Computed values

K2LiInBi2 (Ibam), at 300 K by r2SCAN+rVV10 -> 50% quantile of the κ_L-weighted phonon frequency distribution 23 cm⁻¹, 90% quantile of the κ_L-weighted phonon frequency distribution 77 cm⁻¹
Ac2O2Te (I4/mmm) by r2SCAN meta-GGA -> electric field gradient (EFG) V_zz at tellurium nuclei 0.58 ×10²¹ V/m², η_Q(Te) 0.00
ordered Ga0.2Al0.8P (No. 44), Si-on-Al substitution (Si_Al), Wyckoff position 4d (0, 0.4, 0) by r2SCAN with HSE06 band edges -> (1+/0) donor level above the valence band 2.23 eV, (1+/0) donor level below the conduction band 0.05 eV
TlCeNbO5 (C2/c) by r2SCAN meta-GGA -> nearest-neighbour Nb–O distance 1.84 angstrom, nearest-neighbour Ce–O distance 2.13 angstrom, nearest-neighbour Tl–O distance 2.63 angstrom
Nb7V (I4/mmm) by r2SCAN meta-GGA -> bulk modulus 161 GPa
HfInPt6 (No. 123) by r2SCAN meta-GGA -> G-modulus 84.7 GPa, tensile modulus 226 GPa, Poisson's ratio (μ) 0.34, theoretical density 18.8 g/cm³, bulk modulus under hydrostatic loading 230 GPa, universal anisotropy index A^U 0.37
CrMg2O6W (No. 1) by r2SCAN+U -> average volume per atom 10.3 Å³/atom
alpha-La by r2SCAN meta-GGA -> electronic density of states at the Fermi level N(E_F) 1.63 per eV per atom
Bi4Rh2Sr3 (No. 12) by r2SCAN+rVV10 -> C46 6.9 GPa
Na2Te (Fm-3m) by r2SCAN+rVV10 -> avg. Bader charge (Na) 0.82 e, avg. Bader charge (Te) -1.65 e
Cu2PdZr (No. 59) by r2SCAN meta-GGA -> interband contribution to ε_2 at 3 eV 17, interband contribution to ε_2 at 5 eV 11
AsB5P2Sb2 (No. 1) by HSE03 -> bulk modulus 138 GPa
Ag2GaSe3 (No. 9) by r2SCAN+rVV10 -> C44 3.7 GPa, C55 10.6 GPa, C66 11.2 GPa, C15 6.2 GPa, C25 -4.0 GPa, C35 -0.3 GPa
Co3Cr4(PO4)6 (P-1) by r2SCAN+U -> avg. on-site spring constant k of Co 170 N/m, avg. on-site spring constant k of Cr 368 N/m, avg. on-site spring constant k of P 990 N/m, avg. on-site spring constant k of O 363 N/m
Mg2Ga2SeS4 (P-3m1), Al on Mg's site, in the growth that favours it most by r2SCAN+rVV10 with HSE06 band edges -> defect formation energy of the +1 charge state for E_F at the valence band edge -0.77 eV, defect formation energy of the 0 charge state for E_F at the valence band edge 0.54 eV, defect formation energy of the -1 charge state for E_F at the valence band edge 2.46 eV
B17Si3Ti10 (No. 63) by r2SCAN meta-GGA -> formation energy per atom -0.99 eV atom⁻¹
CaCuP (No. 194), Ca self-interstitial (Ca_i), at the allowed chemical potentials that minimize its formation energy by r2SCAN with HSE06 band edges (remark: further charges may be stable) -> defect formation energy at mid-gap 5.21 eV
AsPSiZn (No. 9), Si-on-Zn antisite defect (Si_Zn) by r2SCAN with HSE06 band edges -> emission linewidth at 300 K for hole capture by the +1 charge state 0.28 eV
Cu4FeGe2S7 (C2) by r2SCAN meta-GGA -> rms vibrational amplitude of copper along a single axis at T = 0 K 0.052 angstrom, rms vibrational amplitude of iron along a single axis at T = 0 K 0.047 angstrom, rms vibrational amplitude of germanium along a single axis at T = 0 K 0.041 angstrom, rms vibrational amplitude of sulfur along a single axis at T = 0 K 0.050 angstrom
C4SiTa2Ti (No. 156), ordered, space group P3m1, 10% unlike pairs by HSE06 hybrid DFT -> computed VBM–CBM gap 0.00 eV
In0.3125Al0.4375Ga0.25N/In0.1875Ga0.8125N heterostructure, pseudomorphic on ZnO(0001) by HSE06 + spin-orbit coupling -> computed band gap E_g of In0.3125Al0.4375Ga0.25N 2.770 eV, computed band gap E_g of In0.1875Ga0.8125N 2.402 eV
Al5Pt4Sr2 (No. 69) by r2SCAN meta-GGA -> electronic density of states at the Fermi level N(E_F) 0.35 per eV per atom
LaMoO4 (No. 63) by r2SCAN+U and HSE06 -> electronic contribution to the dielectric constant 4.19, ionic dielectric constant 12.9, refractive index 2.05, optical anisotropy Δn 0.189, below-gap reflectance 0.118, electronic contribution to the polarizability 11.3 Å³ per formula unit
L12 GeMn3 (110) (No. 221), outermost layer half a plane of Mn, subsurface MnGe by r2SCAN meta-GGA -> outward displacement of the outermost Mn atoms relative to the slab centre -0.01 angstrom